First-principles data

[DFT-r2SCAN] intermetallic PdInSn(221) in Cmce: specific surface energy = 0.9 J m-2
[DFT-PBEsol] Rb2LiIrI6 (rubidium lithium iridium iodide) in P-3m1, pressure: 2 GPa (remark: doubtful: two programs disagree under PBEsol; without LO-TO splitting): ω_max(Γ) = 283 cm-1
[DFT-r2SCAN] Y3Si5 (yttrium silicide) in Fdd2: Si–Si nearest-neighbor distance = 2.37 angstrom, shortest Y–Si bond length = 2.93 angstrom
[DFT-r2SCAN] Hf2CuN (hafnium copper nitride) in Cmcm: C44 = 95.7 GPa, C55 = 108 GPa, C66 = 35.2 GPa